Compound  Symmetry  Functional  Result
hcp Tc  P63/mmc  r2SCAN meta-GGA  unit cell volume (2 atoms) 28.40 Å³
lead osmium oxide (Pb2OsO5)  Immm  r2SCAN meta-GGA  unit cell volume (Z = 2) 228.8 Å³; volume per atom 14.30 Å³
PbSiAs2  I-42d  r2SCAN meta-GGA  unit cell volume 403.2 Å³; number of atoms in the cell 16
Mn3Co4Sn  P4/mmm  DFT (PBE)  unit cell volume (8 atoms) 100.2 Å³
Sr2ScVO6  I4/m  CHGNet 0.3.0 (machine-learned potential)  unit cell volume (20 atoms) 252.2 Å³
chromium molybdenum carbide (CrMoC2)  R-3m  DFT (PBE)  unit cell volume (hexagonal axes) 115.3 Å³; number of formula units Z 3; volume per atom 9.612 Å³
calcium gallium oxide (CaGa4O7)  C2/c  DFT (PBEsol)  unit cell volume 650.5 Å³; number of atoms in the cell 48
yttrium scandium gallium carbide (YSc2GaC)  P4/mmm  DFT (PBEsol)  unit cell volume (5 atoms) 95.11 Å³; volume per atom 19.02 Å³
zinc nickel oxide (ZnNiO2)  Pmmm  SevenNet-0 (machine-learned potential)  unit cell volume 39.18 Å³; number of atoms in the cell 4
cobalt germanide (CoGe)  F-43m  DFT (PBEsol)  unit cell volume (Z = 4) 139.7 Å³
V6FeNi  Pm-3  DFT (PBE)  unit cell volume 100.8 Å³; number of formula units Z 1
CoGa2  P4/mmm  r2SCAN meta-GGA  unit cell volume (Z = 1) 42.00 Å³; volume per atom 14.00 Å³
cobalt silicide (CoSi2)  P-3m1  DFT-LDA  unit cell volume 35.11 Å³; number of formula units Z 1
Be2SnGeP4  I-4  r2SCAN meta-GGA  unit cell volume 298.6 Å³; number of atoms in the cell 16; volume per atom 18.66 Å³
Cu3TiTe2S2  Cmm2  r2SCAN meta-GGA  unit cell volume 364.5 Å³; number of formula units Z 2; volume per atom 22.78 Å³
palladium tin telluride (Pd5SnTe2)  I4/mmm  r2SCAN+D3(BJ)  unit cell volume 313.1 Å³; number of atoms in the cell 16; volume per atom 19.57 Å³